Computed values

Ag3 Na1 O2 (space group Ibam) / r2SCAN / volume of the conventional unit cell (24 atoms): 380.4 Å³ / volume per atom: 15.85 Å³
Mn3TiN4 (space group Pm-3m) / r2SCAN / volume of the conventional unit cell: 74.40 Å³ / number of atoms in the cell: 8 / volume per atom: 9.300 Å³
high-temperature cubic Ni₃Sn / LAK / volume of the conventional unit cell (16 atoms): 211.6 Å³
Sb2 Te3 (space group P3̄m1) / vdW-DF3-opt1 / volume of the conventional unit cell: 164.9 Å³ / number of atoms in the cell: 5
stannite Ag₂CdGeSe₄ / r2SCAN / volume of the conventional unit cell (16 atoms): 423.2 Å³ / volume per atom: 26.45 Å³
Ti (space group P6/mmm) / SevenNet-l3i5 (machine-learned potential) / volume of the conventional unit cell: 51.04 Å³ / number of atoms in the cell: 3
cubic perovskite CsCaCl₃ (space group Pm3̄m) / r²SCAN0 / volume of the conventional unit cell (Z = 1): 158.2 Å³
BaZr3O6 (space group P4/mmm) / PBE / volume of the conventional unit cell (10 atoms): 144.4 Å³
Cs2RhClBr5 (space group I4mm) / HSE12s / volume of the conventional unit cell: 632.4 Å³ / number of atoms in the cell: 18
Al1 Co2 Sc6 (space group Immm) / r2SCAN / volume of the conventional unit cell: 704.9 Å³ / number of formula units Z: 4
Al1 Ga1 In2 O6 (space group R3) / PBEsol / volume of the conventional unit cell (hexagonal axes): 318.2 Å³ / number of formula units Z: 3
Ba1 Ce2 Co1 N4 (space group Cmcm) / r2SCAN / volume of the conventional unit cell (32 atoms): 513.0 Å³